DFT results

MgFeAlO4 (P4_122)
functional: r2SCAN+U
shear modulus: 96.9 GPa
elastic modulus (E): 250 GPa
Poisson ratio (ν): 0.29
mass density: 4.10 g/cm3
bulk modulus B: 197 GPa
AU: 0.43

tetragonal BaMoO4(101)/triclinic CaGe2O5(10-1) interface
functional: r2SCAN+rVV10 with HSE06 band edges
ΔEv (film relative to the substrate): -1.23 eV
ΔEc (film relative to the substrate): -0.38 eV

Si(001)/Er3Si5(11-21) heterointerface with Al atoms occupying Si sites, 1.69×10¹⁴ per cm²
functional: HSE06 hybrid DFT
remark: another sort of site lies lower; a coarse k-mesh; an idealized interface; the same calculation in r2SCAN failed its lab check
dopant-induced shift of the electron Schottky barrier: -0.07 eV

LaCoN3 (P-1)
functional: r2SCAN meta-GGA
m*_DOS (electrons): 2.5 m_0
NC (300 K): 1e+20 per cm³
energy separation to the next conduction band of the same spin: 0.12 eV
hole eff. mass: 13 m_0
effective hole mass for density of states calculations: 14 m_0
Nv at 300 K: 1.3e+21 per cm³

Li2CuO2 (Immm)
functional: r2SCAN meta-GGA
elastic constant C11: 297 GPa
elastic constant C12: 32.1 GPa
elastic constant C13: 73.3 GPa
elastic constant C22: 135 GPa
elastic constant C23: 57.6 GPa
elastic constant C33: 193 GPa

CsTl3(SeO3)2 (P-3)
functional: r2SCAN meta-GGA
E(VB) − E(VB−1): 0.73 eV

CaAu3B (P-6m2)
functional: DFT (PBEsol)
lowest optical-branch frequency at the BZ center (negative for an imaginary mode): 18.61 1/cm

Y3IrPtAgIn3 (P-6)
functional: r2SCAN meta-GGA
remark: metallic, and in good metals electrons carry most of the heat
K/G: 2.44
speed of longitudinal sound waves: 4.06 km s⁻¹
transverse acoustic velocity: 2.09 km s⁻¹
average elastic wave velocity vm: 2.34 km s⁻¹
θ_Debye: 249 K
minimum lattice contribution to the thermal conductivity: 0.59 W m⁻¹ K⁻¹